[DFT (r2SCAN)] CaRu4As12 in Im-3, 99Ru Mössbauer spectrum: isomer shift against Ru metal (Ru) = -0.38 mm/s, quadrupole coupling (Ru) = 0.62 mm/s, field gradient Vzz (Ru) = 8.06 ×10²¹ V/m², field gradient's asymmetry (Ru) = 0.00
[DFT (r2SCAN)] YRu4Sb12 in Im-3, Mössbauer signal from 99Ru nuclei: isomer shift against Ru metal (Ru) = -0.49 mm/s, quadrupole coupling (Ru) = 0.48 mm/s, field gradient Vzz (Ru) = 6.25 ×10²¹ V/m², field gradient's asymmetry (Ru) = 0.00